Task: estimate the HSE06 hybrid DFT result for parapierrotite (S8Sb5Tl).
Answer: theoretical smallest direct gap 2.19 eV, theoretical energy gap including spin-orbit interaction 2.07 eV and theoretical minimum direct band gap with spin-orbit coupling 2.10 eV

Q: What does r²SCAN+rVV10 give for BeCsSe3V in Cmcm?
A: The total magnetic moment per atom is 0.00 μ_B/atom.

Q: What does r2SCAN meta-GGA give for Hf3Pt4Sb4 in I-42m?
A: The average net Bader charge per Hf atom is 1.83 e, the average net Bader charge per Pt atom is -1.48 e and the average net Bader charge per Sb atom is 0.10 e.

Task: estimate the r2SCAN meta-GGA result for Al3Mg2S8Ti in R-3m (temperature: 300 K).
Answer: κL ∥ a (within one 100 nm grain) 4.7 W/m-K, lattice thermal conductivity along the b axis within a single 100 nm grain 4.7 W/m-K and lattice contribution to the thermal conductivity along c within one grain of size 100 nm 4.5 W/m-K